First-principles data

With r2SCAN+U, we obtain for CaCr2O4 (Pmmn) (at 300 K) a lattice thermal conductivity within one 100 nm grain (a) of 14 W/(m K), a lattice thermal conductivity within one 100 nm grain (b) of 6.1 W/(m K) and a lattice thermal conductivity within one 100 nm grain (c) of 14 W/(m K).
With r²SCAN, we obtain for YbBr2 (Pbcn) a bulk modulus of 28 GPa.
With HSE06+D3, we obtain for BiScTe3 (R3m) a volume of 30 Å³ per atom.
Calculations on Fr4Ca3H10 (I4/mmm) with r²SCAN yield a nearest neighbours (Ca–H) of 2.28 Å and a nearest neighbours (Fr–H) of 3.26 Å.